Calculated properties

compound & symmetry & method & result \\
\hline
Sn₅C₄Ge & R3m & DFT (LDA) & cell volume V (hexagonal axes) 521.7 Å³; number of formula units Z 3 \\
CrP4 & C2/c & DFT-r2SCAN & conventional cell volume (Z = 4) 310.8 Å³ \\